Within r2SCAN, Sr₂Pt₄ZnSb₃ in P4̄m2 is found to have an ε_2 at 0.5 eV excluding the intraband (Drude) term of 48, an ε_2 at 0.75 eV excluding the intraband (Drude) term of 21, an ε_2 at 1 eV excluding the intraband (Drude) term of 17, an ε_2 at 1.25 eV excluding the intraband (Drude) term of 18, an ε_2 at 1.5 eV excluding the intraband (Drude) term of 19 and an ε_2 at 2 eV excluding the intraband (Drude) term of 12.
Mg₅Ga₄Al₄ in I4/m was studied in r2SCAN, where its ε_2 at 0.5 eV excluding the intraband (Drude) term equals 90, its ε_2 at 0.75 eV excluding the intraband (Drude) term equals 65, its ε_2 at 1 eV excluding the intraband (Drude) term equals 58, its ε_2 at 1.25 eV excluding the intraband (Drude) term equals 51, its ε_2 at 1.5 eV excluding the intraband (Drude) term equals 47 and its ε_2 at 2 eV excluding the intraband (Drude) term equals 38.